Compound	Space group	Functional	Result
GeSi2	I-4m2	DFT-r2SCAN	unit cell volume 250.6 Å³; number of formula units Z 4; volume per atom 20.88 Å³
NiBe2	I4/mmm	DFT-r2SCAN	unit cell volume (6 atoms) 50.82 Å³
Ir₂Zn₂B	P4/mbm	DFT-PBEsol	cell volume (10 atoms) 131.7 Å³
In₄AlAs₅	R3m	MACE-MPA-0 (machine-learned potential)	volume of the conventional unit cell (hexagonal axes) 850.1 Å³; number of formula units Z 3